Calculated properties

At the DFT-r2SCAN level, Ti3CrCo6Si2 (P3m1) shows a magnetic moment of 0.5 μB/atom.
At the r2SCAN+rVV10 level, Ge1 Nb1 Te4 Ti1 (R3m, No. 160) (remark: the magnetic order is undecided) shows a magnetic moment of 0.1 μB/atom.
According to DFT-HSE06, the magnesium mercury cadmium oxide MgHg8Cd7O16 (C2/m, No. 12) has a magnetic moment of 0.0 μB/atom.
According to DFT-r2SCAN, As1 Ge1 V6 (Pm-3, No. 200) has a magnetic moment of 0.0 μB/atom.
According to r2SCAN+rVV10, C16H24CoN2O14S2 (P-1) has a magnetic moment of 0.1 μB/atom.
According to DFT-r2SCAN, the scandium zirconium nitride Sc6Zr2N (P-3m1, No. 164) has a magnetic moment of 0.6 μB/atom.
At the r2SCAN+rVV10 level, the lanthanum chromium selenide La3CrSe6 (Pnnm, No. 58) shows a magnetic moment of 0.3 μB/atom.
According to DFT-r2SCAN, the magnesium protactinium oxide MgPa4O10 (I4/m, No. 87) has a magnetic moment of 0.1 μB/atom.